According to r2SCAN, BaSi2 (space group P4132) (on the lattice of SrSi2) (remark: doubtful: the gap is so narrow that the bands may be crossed or inverted) has a calculated band-gap energy of 0.12 eV. In the lab, unstrained BaSi2 (phase not stated) shows a band gap of 1.3 eV (approximate value).